Calculated properties

[r²SCAN with HSE06 band edges] Ag2MgGeS4 [I-4], Sb on Ge's site: emission bandwidth at 300 K for hole capture by a center of charge 0 = 0.35 eV
[r²SCAN+rVV10 with HSE06 band edges] bismuth aluminum selenide BiAl₂Se₄ [P4/nnc, no. 126], iodine-on-selenium substitution: emission bandwidth at 300 K for hole capture by a center of charge 0 = 0.46 eV